Compound, Symmetry, Case, Method, Remark, Result
Pt2P3N, P21, -, DFT-PBEsol, doubtful: the gap is so narrow that the bands may be inverted, me* 0.46 m_e
Hf2GaAs3, P-4m2, -, SevenNet-0 (machine-learned potential), -, atomic volume 19 Å³ per atom
BiGa2Se4, P4/nnc, -, r2SCAN shifted to the HSE06 gap + SOC, -, long-wavelength index of refraction 2.92; ion-clamped dielectric constant 8.51; refractive index at 589 nm 3.54; Δn(λ → ∞) 0.110; birefringence at 589 nm 0.256; photon energy at which the direct absorption coefficient reaches 1 μm⁻¹ 2.24 eV
Ca2Au3In6, P-62m, -, DFT (r2SCAN), -, calcium electric field gradient (Vzz) -0.28 ×10²¹ V/m²; electric field gradient asymmetry η at the calcium nucleus 0.00; absolute value of the nuclear quadrupole coupling constant of calcium 0.280 MHz; max. NQR freq. (Ca) 0.060 MHz
W2MoSe2S4, P-6m2, "F on Se's site, in the growth that favours it most", r2SCAN+rVV10 with HSE06 band edges, further charges may be stable, defect formation energy of the +1 charge state for EF at the valence band edge 0.28 eV; defect formation energy of the 0 charge state for EF at the valence band edge 1.33 eV; defect formation energy of the -1 charge state for EF at the valence band edge 3.16 eV
Y2ScMgN, P4/mmm, -, DFT (r2SCAN), -, mean Bader charge on yttrium atoms 1.24 e; mean Bader charge on scandium atoms 1.00 e; mean Bader charge on magnesium atoms -1.39 e; mean Bader charge on nitrogen atoms -2.10 e
C2H2O4Pb, P212121, -, DFT (r2SCAN), -, powder d_eff 0.12 pm/V; maximum second-order NLO coefficient d for co-polarized fundamental and SH waves 0.16 pm/V; Miller's rule coefficient Δ 0.009 pm/V
VBr2Cl, Cmcm, -, r2SCAN+U+rVV10, -, E above hull 39 meV per atom; mass density 3.80 g/cm^3